r²SCAN+U gives SrMnGe2O6 (C2/c) (at 600 K) a frequency below which phonons contribute 50% of κL in 100 nm grains of 66 cm^-1 and a frequency below which phonons contribute 90% of κL in 100 nm grains of 257 cm^-1.
DFT (r2SCAN) gives Na4OI2 (I4/mmm) (at 300 K) a frequency below which phonons contribute 50% of κL in 100 nm grains of 45 cm^-1 and a frequency below which phonons contribute 90% of κL in 100 nm grains of 203 cm^-1.
DFT (r2SCAN) gives Ca10(PO4)6S (P-3) (at 300 K) a frequency below which phonons contribute 50% of κL in 100 nm grains of 90 cm^-1 and a frequency below which phonons contribute 90% of κL in 100 nm grains of 244 cm^-1.
r²SCAN+U gives Zn2GaV3O8 (R-3) (calculated at 600 K) a frequency below which phonons contribute 50% of κL in 100 nm grains of 91 cm^-1 and a frequency below which phonons contribute 90% of κL in 100 nm grains of 234 cm^-1.
r²SCAN+rVV10 gives MnGaSe3 (Cmc21) (calculated at 300 K) a frequency below which phonons contribute 50% of κL in 100 nm grains of 59 cm^-1 and a frequency below which phonons contribute 90% of κL in 100 nm grains of 104 cm^-1.
DFT (r2SCAN) gives SrHfTeO6 (P-31c) (at 600 K) a frequency below which phonons contribute 50% of κL in 100 nm grains of 63 cm^-1 and a frequency below which phonons contribute 90% of κL in 100 nm grains of 176 cm^-1.
r²SCAN+rVV10 predicts that Na4SnSe4 (P-421c) (calculated at 300 K) has a frequency below which phonons contribute 50% of κL in 100 nm grains of 34 cm^-1 and a frequency below which phonons contribute 90% of κL in 100 nm grains of 95 cm^-1.
DFT (r2SCAN) predicts that ordered MgSn0.5Si0.5P2 (I-4) (calculated at 300 K) has a frequency below which phonons contribute 50% of κL in 100 nm grains of 76 cm^-1 and a frequency below which phonons contribute 90% of κL in 100 nm grains of 215 cm^-1.
DFT (r2SCAN) predicts that marcasite FeTe2 (calculated at 600 K) has a frequency below which phonons contribute 50% of κL in 100 nm grains of 85 cm^-1 and a frequency below which phonons contribute 90% of κL in 100 nm grains of 152 cm^-1.
r²SCAN+rVV10 predicts that CsSmMnSe3 (Cmcm) (calculated at 600 K) has a frequency below which phonons contribute 50% of κL in 100 nm grains of 47 cm^-1 and a frequency below which phonons contribute 90% of κL in 100 nm grains of 140 cm^-1.
r²SCAN+U predicts that Ag2FeScO4 (P-3m1) (at 300 K) has a frequency below which phonons contribute 50% of κL in 100 nm grains of 122 cm^-1 and a frequency below which phonons contribute 90% of κL in 100 nm grains of 300 cm^-1.
r²SCAN+U predicts that Fe2SiO4 olivine (calculated at 300 K) has a frequency below which phonons contribute 50% of κL in 100 nm grains of 86 cm^-1 and a frequency below which phonons contribute 90% of κL in 100 nm grains of 239 cm^-1.